Calculated properties

r2SCAN meta-GGA predicts that Ti3N (space group R-3c) has a unit-cell volume (hexagonal axes, 24 atoms) of 330.2 Å³ and a volume per atom of 13.76 Å³.
optB88-vdW gives Ca3Ti2SnO9 (space group P4/mmm) a unit cell volume of 184.6 Å³ and a number of formula units Z of 1.
DFT (PBE) predicts that NaNb2O4 (space group Pnnm) has a unit-cell volume (14 atoms) of 182.7 Å³.
r2SCAN+SOC gives orthorhombic Zr₂Hf₄SeS (space group No. 38) a unit cell volume of 313.5 Å³ and a number of formula units Z of 2.
PET-OMAD-S (machine-learned potential) gives cubic LiRuGa₂ (space group No. 225) a cell volume (16 atoms) of 214.0 Å³.
DFT-LDA gives GaAlP2 (space group P3m1) a unit cell volume of 159.9 Å³ and a number of formula units Z of 2.
r2SCAN meta-GGA predicts that monoclinic Cu₂CdSiTe₂S₂ (space group No. 5) has a unit cell volume (Z = 2) of 371.0 Å³.
r2SCAN meta-GGA gives MgZn5S2Se2Te2 (space group C2) a cell volume of 576.8 Å³ and a number of formula units Z of 2.
DFT (PBE) gives orthorhombic HfZrSi₄ (space group No. 51) a conventional cell volume of 199.3 Å³ and a number of formula units Z of 2.
HSE06+D3 predicts that triclinic NBrCl (space group No. 2) has a unit cell volume (Z = 2) of 179.1 Å³.
r2SCAN+rVV10 predicts that alpha-quartz-type aluminum phosphate has a volume of the unit cell of 225.7 Å³ and a number of formula units Z of 3.
PBE+D3(BJ) predicts that tetragonal NaLiH₂ (space group No. 123) has a unit cell volume of 42.20 Å³, a number of atoms in the cell of 4 and a volume per atom of 10.55 Å³.
rev-vdW-DF2 gives orthorhombic Ruddlesden–Popper La4310 (space group No. 64) a cell volume of 817.4 Å³, a number of formula units Z of 4 and a volume per atom of 12.02 Å³.
SCAN+rVV10 predicts that Mg2ZnTe3 (space group P-3m1) has a unit-cell volume (6 atoms) of 150.5 Å³ and a volume per atom of 25.08 Å³.
HSE06 hybrid DFT gives orthorhombic HfPtSi (space group No. 62) a unit cell volume (Z = 4) of 191.9 Å³.
SevenNet-0 (machine-learned potential) gives hexagonal MgIrGe (space group No. 189) a unit cell volume (Z = 3) of 146.1 Å³ and a volume per atom of 16.24 Å³.
PBE+D3(BJ) gives AlBN2 (space group P-6m2) a cell volume of 48.75 Å³ and a number of formula units Z of 1.
DFT (PBEsol) gives monoclinic TaNbO₅ (space group No. 11) a volume of the conventional unit cell (Z = 2) of 193.6 Å³.
PET-OMAD-S+D3(BJ) (machine-learned potential) predicts that tetragonal Ag₂CdSnTe₄ (space group No. 121) has a cell volume of 507.2 Å³, a number of formula units Z of 2 and a volume per atom of 31.70 Å³.
r2SCAN meta-GGA gives Y3NiGa5 (space group P-62m) a volume of the unit cell of 172.0 Å³ and a number of formula units Z of 1.
DFT (PBEsol) gives orthorhombic Li₂Mo₃Ir₁₅ (space group No. 65) a cell volume V (40 atoms) of 556.0 Å³.
MACE-MPA-0 (machine-learned potential) predicts that hexagonal Pd2Ge (space group P-62m) has a unit cell volume (9 atoms) of 139.3 Å³.
r2SCAN meta-GGA gives orthorhombic TaMoW₂ (space group No. 47) a cell volume V of 65.24 Å³ and a number of formula units Z of 1.
DFT (PBEsol) predicts that NiW3 (space group Fm-3m) has a unit cell volume (16 atoms) of 233.1 Å³.